Simulation summary

Within r²SCAN+rVV10, MgO(100) covered by Co2MnGe(100) is found to have a shortest distance across of 2.01 Å and an interface dipole of 1.76 eV.
Within r²SCAN, NaOsF6 in R-3 is found to have a lowest optical phonon at the zone centre (negative if imaginary) of -64.21 cm⁻¹.